rhombohedral AlPSeZn [R3m]
functional: r2SCAN+rVV10
unit cell volume (hexagonal axes): 255.2 Å³
number of atoms in the cell: 12
volume per atom: 21.27 Å³

cubic BaS3Ti [Pm-3m]
functional: GGA-PBEsol
unit cell volume: 107.6 Å³
number of atoms in the cell: 5

rhombohedral BiFe2LaO6 [R32]
functional: GGA-PBEsol
volume of the conventional unit cell (hexagonal axes, 30 atoms): 333.7 Å³

trigonal AgAl9MoW [P312]
functional: GGA-PBEsol
unit cell volume: 184.0 Å³
number of atoms in the cell: 12
volume per atom: 15.34 Å³

MgLa4Cu [P4/mmm]
functional: BEEF-vdW
volume of the conventional unit cell: 187.6 Å³
number of atoms in the cell: 6

trigonal Co8NbTa2Ti [P3m1]
functional: SevenNet-l3i5 (machine-learned potential)
cell volume V (12 atoms): 150.9 Å³

rhombohedral BBe2O6V [R3]
functional: GGA-PBEsol
unit cell volume (hexagonal axes, Z = 3): 262.0 Å³

trigonal ordered InP0.5As0.5 [P3m1]
functional: GGA-PBEsol
unit-cell volume: 319.7 Å³
number of atoms in the cell: 12
volume per atom: 26.64 Å³